Within ensemble Monte Carlo (on r2SCAN's valleys corrected by HSE06, with an input set by hand), defect chalcopyrite In2ZnTe4 (bands: hse06, direction: fastest, kelvin: 300, field: 100, length: 50, height: 0.34) (remark: with an input chosen by hand) is found to have a peak electron drift velocity of 1.09 10⁷ cm/s, an electric field to reach 90% of the maximum electron drift velocity of 9.7 kV/cm, a field E_p at the maximum of the electron velocity-field characteristic of 13 kV/cm, a drop in electron drift velocity from its peak to its value at twice the peak field of 25 %, an electron v_d (100 kV/cm) of 0.47 10⁷ cm/s and a mean electron energy ⟨E⟩ (F = 100 kV/cm) of 0.509 eV.